Simulation summary

Crystal  Symmetry  Functional  Remark  Result
Li2VF5·H2O  P-1  r2SCAN+U  -  magnetic moment 2.00 μB/formula unit
brannerite (UTi2O6)  -  r2SCAN+rVV10  the magnetic order is undecided  net moment 2.00 μB per formula unit
Y10PtAl3  No. 194  DFT (r2SCAN)  -  net magnetic moment per formula unit 2.14 μB
CaIrAl4As2  No. 166  DFT (r2SCAN)  -  net magnetic moment 0.00 μB/formula unit
Te3O7  C2/c  HSE06+D3  -  total spin moment per formula unit 0.00 μB
Fe2BiO  I41/amd  DFT (r2SCAN)  -  magnetic moment 0.00 μB/formula unit
ThCr2Si2-type ScCo2Si2  -  DFT (r2SCAN)  -  total spin moment per formula unit 0.00 μB
Ba2TeBr2Cl  No. 139  DFT (PBE)  -  net moment 0.00 μB/formula unit
B5Se2S3  No. 166  r2SCAN+rVV10  -  total spin moment 0.00 μB/formula unit
PbCrF6  No. 166  mBEEF  another spin order may be lower  magnetic moment 2.0 μB per formula unit
Cd3O2(SO4)  No. 2  DFT (r2SCAN)  -  magnetic moment 0.00 μB/formula unit
TlCu(SO4)(OH)  No. 11  r2SCAN+rVV10  -  net moment 0.00 μB/formula unit
FeNiSi  Pnma  DFT (r2SCAN)  -  magnetic moment 0.00 μB/formula unit
Zr3NbO  No. 221  DFT (r2SCAN)  -  total spin moment per formula unit 0.00 μB
ScNbCo4  No. 216  DFT (r2SCAN)  -  magnetic moment per formula unit 4.4 μB
FeSb2  Pnnm  DFT (r2SCAN)  -  net moment 0.42 μB per formula unit
orthorhombic CaVO3  -  r2SCAN+U  -  magnetic moment 0.00 μB per formula unit
Co3GeSi5  No. 156  DFT (r2SCAN)  -  net magnetic moment 0.00 μB per formula unit
CrTi2NbN4  No. 10  DFT (PBEsol)  another spin order may be lower  total spin moment per formula unit 1.42 μB
Ba10V6O25  No. 174  DFT (r2SCAN)  -  magnetic moment 0.00 μB/formula unit
CoIr2Te4  No. 227  hybrid DFT (HSE06)  the magnetic order is undecided  magnetic moment 0.00 μB per formula unit
Mg3MoN4  No. 121  DFT (r2SCAN)  -  net moment 0.00 μB per formula unit
TiRuS3  No. 161  r2SCAN+rVV10  -  total magnetic moment 0.00 μB/formula unit
TiNi6B3  No. 186  DFT (r2SCAN)  -  net magnetic moment per formula unit 0.00 μB
Sc6AlSn  No. 187  DFT (PBE)  -  total spin moment per formula unit 2.78 μB
UCdNAs  No. 166  DFT (r2SCAN)  another spin order may be lower  magnetic moment 1.33 μB per formula unit
LiMg4GaP4  No. 12  LAK  -  net magnetic moment per formula unit 0.00 μB
Ti4Ni2C  No. 227  DFT (r2SCAN)  -  magnetic moment per formula unit 0.00 μB
RbFeGe3O8  No. 5  PBE+U  -  net magnetic moment 0.00 μB per formula unit
YBi3O6  No. 206  hybrid DFT (HSE06)  -  net moment per formula unit 0.00 μB
SrBiO2Cl  P4/mmm  r2SCAN+rVV10  -  net moment per formula unit 0.00 μB
VCr2AlC2  No. 194  DFT (r2SCAN)  -  magnetic moment per formula unit 3.47 μB